First-principles data

r2SCAN+D3(BJ) run on tetragonal PI₅ (P4/nmm) finished: cell volume V (12 atoms) = 479.6 Å³
SCAN+rVV10 run on hexagonal Ti₂PdAgAl₂ (P-6m2) finished: cell volume = 92.91 Å³, number of formula units Z = 1, volume per atom = 15.48 Å³
r2SCAN+SOC run on tetragonal LaAg₃Ga (I4mm) finished: conventional cell volume = 217.2 Å³, number of formula units Z = 2
PBEsol run on Ti2VSi2 (P4/mbm) finished: volume of the conventional unit cell (10 atoms) = 141.7 Å³